Computed values

DFT (PBEsol) gives hexagonal BeKSb (space group P6<sub>3</sub>/mmc) an elastic Debye temperature of 294.9 K.

DFT (PBEsol) predicts that monoclinic KSbF<sub>4</sub> (space group C2) has an elastic Debye temperature of 175.2 K.

DFT (PBEsol) gives CdZn3SeTeS2 (space group Pmm2) an elastic Debye temperature of 257.9 K.

DFT (PBEsol) predicts that tetragonal VLi<sub>2</sub>KSe<sub>4</sub> (space group I-42m) has an elastic Debye temperature of 185.1 K.